With rSCAN, we obtain for Sn2PbCdTe4 (Cmmm, No. 65) (remark: doubtful: it includes the strain energy of another functional's geometry) an energy of formation of -0.34 eV per atom.

With r²SCAN+U, we obtain for CdNiCl5 (C2/c, No. 15) a field gradient Vzz (Cd) of 10.7 ×10²¹ V/m², a field gradient's asymmetry (Cd) of 0.47, a field gradient Vzz (Ni) of 4.34 ×10²¹ V/m², a field gradient's asymmetry (Ni) of 0.14, a quadrupole coupling size (Ni) of 17.0 MHz and a highest NQR line (Ni) of 8.52 MHz.

Calculations on Zr2Co3Si4 (Cmce) with r²SCAN yield a resistivity times mean free path along worst axis of 30.7 ×10⁻¹⁶ Ω m².

Calculations on VCrSi4 (C2/m, No. 12) with r²SCAN yield a mean interband ε2 from 800 to 2500 nm of 14.

With r²SCAN, we obtain for Fe5Rh2Pd2 (C2/m, No. 12) a site moments (Rh) of 0.98 μB and a site moments (Pd) of 0.39 μB.

With r²SCAN+rVV10, we obtain for a Zr(0001)/Ca3BiN(110) junction a shortest distance across of 2.09 Å and an interface dipole of 3.10 eV.

Calculations on BiCuO3 (R3c) with r²SCAN+U yield a volume of 11.8 Å³ per atom.

With r²SCAN, we obtain for MgIn2GeN4 (I-42m, No. 121) a rms displacement at 298 K (N, c) of 0.074 Å and a rms displacement at 298 K (N, perpendicular to c) of 0.070 Å.

Calculations on N at the S position in Ga2S3 (Imm2, No. 44) (4d site at (0, 0.33, 0.24)) with r²SCAN with HSE06 band edges (remark: further charges may be stable) yield a transition level above valence band (0/-1) of 0.65 eV and a transition level below conduction band (0/-1) of 1.94 eV.

Calculations on YbP5O14 (C2/c, No. 15) with HSE06 yield a computed band gap of 5.02 eV.

Calculations on Ag2GeF8 (C2/m, No. 12) with r²SCAN+rVV10 yield an electron density of states mass of 6.2 m_e, an effective density of conduction states at 300 K of 3.9e+20 per cm³, a distance to the next conduction band of its spin of 0.07 eV, a hole mass of 2.9 m_e, a hole density of states mass of 6.9 m_e and an effective density of valence states at 300 K of 4.5e+20 per cm³.

Calculations on NbMnNiIr (Pmmm, No. 47) with r²SCAN+SOC yield an orbital moments (spins along c, Ir) of 0.028 μB.

With HSE06, we obtain for Mo3Pt2NiSi3 (P3m1, No. 156) an energy of formation of 0.07 eV per atom.

Calculations on BaFe4O7 (P63/m) with r²SCAN+U yield a mean phonon frequency (Ba) of 90 cm-1, a mean phonon frequency (Fe) of 264 cm-1 and a mean phonon frequency (O) of 417 cm-1.

Calculations on CsWSbO6 (Ima2, No. 46) with HSE06 yield a computed least direct gap of 4.62 eV, a computed band gap with spin-orbit coupling of 4.35 eV and a computed least direct gap with spin-orbit coupling of 4.49 eV.

With r²SCAN, we obtain for RbCuH2 (Fddd, No. 70) a density of 3.59 g/cm³.